Computed values

Within Boltzmann equation in the hybrid HSE06, with Sr's mass set to 23, Sr3Ga3NbSi2O14 (P321) (temperature: 300, mass of: Sr, mass: 23.0) is found to have a relative coherence contribution to the lattice thermal conductivity at 300 K (BTE, HSE06, mass of one element modified) of 30.71 %, a four-phonon scattering fraction for heat-carrying phonons at 300 K (BTE, HSE06, one element's mass changed) of 17.3 %, a κL-weighted median phonon MFP at 300 K (HSE06 BTE, one element's atomic mass modified) of 7.8 nm, a HSE06 phonon BTE thermal conductivity in the a direction at 300 K with a modified mass for one atomic species of 1.83 W/m-K, a BTE-calculated LTC along the b axis at 300 K using the HSE06 hybrid functional with one element assigned a different mass of 1.83 W/m-K and a HSE06 phonon thermal conductivity in the c direction at 300 K from the Boltzmann transport equation with the mass of one atomic species changed of 2.40 W/m-K.